DFT results

With LDA, we obtain for Cs2PbMnBr6 [P-3m1] (remark: other calculations of this phase find no net moment) a magnetic moment of 5.0 μB per formula unit.

With r²SCAN+U, we obtain for Cu₂F₈Ta [P3̄m1, trigonal] a net magnetisation per formula unit of 1.00 μ_B.

With r2SCAN, we obtain for MnNiTa₄ [I422, tetragonal] a net moment of 1.41 μB/formula unit.

Calculations on InNbPbS₂ [R3m, rhombohedral] with PBEsol yield a magnetic moment of 0.00 μB/formula unit.

With r2SCAN, we obtain for Be₃Se₄Zn [I4̄2m, tetragonal] a net magnetic moment of 0.00 μB per formula unit.

Calculations on Mg3Cr2ReO8 [P-4m2] with r2SCAN yield a net moment per formula unit of 0.00 μB.

Calculations on MoO₂ [I4/m, tetragonal] with r2SCAN yield a total magnetic moment of 0.00 μB per formula unit.

Calculations on Mn5Ga6 [Immm] with r2SCAN (remark: another spin order may be lower) yield a total spin moment of 16.11 μB/formula unit.

With r2SCAN, we obtain for Hf₄N₆U [Cmcm, orthorhombic] a magnetic moment of 0.00 μB per formula unit.

Calculations on Br₆K₂Mn [I4/m, tetragonal] with r²SCAN+rVV10 yield a total magnetic moment of 0.00 μB per formula unit.

Calculations on N₂₄Ta₁₆TiZr₃ [C2/m, monoclinic] with r2SCAN yield a total spin moment per formula unit of 0.00 μB.

With r²SCAN+rVV10, we obtain for GeSi5C6 [P-4m2] a total spin moment of 0.00 μB per formula unit.

Calculations on FeNi₄Pt [P3m1, trigonal] with PBE (remark: another spin order may be lower) yield a total spin moment of 5.46 μB/formula unit.

Calculations on MnPtRhSn [F4̄3m, cubic] with PBEsol (remark: another spin order may be lower) yield a total magnetic moment of 4.32 μB/formula unit.

Calculations on InN₅Sc₄ [I4/m, tetragonal] with r2SCAN yield a magnetic moment of 0.00 μB per formula unit.

With r²SCAN+rVV10, we obtain for CaN₂Sn [Pca2₁, orthorhombic] a total spin moment of 0.00 μB/formula unit.

Calculations on RhI3 [C2/m] with r²SCAN+rVV10 yield a total magnetic moment of 0.00 μB per formula unit.

With r2SCAN, we obtain for Y3O2NS [P63mc] a net magnetic moment of 0.00 μB/formula unit.

With r²SCAN+U, we obtain for LiCu3Hf2O6 [C2/m] a magnetic moment of 0.00 μB/formula unit.

With r2SCAN, we obtain for Ti4FeRh3 [P4/mmm] a magnetic moment of 0.12 μB per formula unit.

With LDA+U, we obtain for AlBi₂FeO₆ [R3, rhombohedral] (remark: not the ground state) a total magnetic moment of 5.0 μB/formula unit.

Calculations on LaNiO₄Sr [I4mm, tetragonal] with PBE yield a total spin moment of 0.00 μB/formula unit.

With r2SCAN, we obtain for Ba₃Hf₂O₉Sn [Immm, orthorhombic] a net magnetic moment of 0.00 μB/formula unit.

Calculations on Co₃P₂Sc [P6/mmm, hexagonal] with r2SCAN yield a magnetic moment of 0.13 μB per formula unit.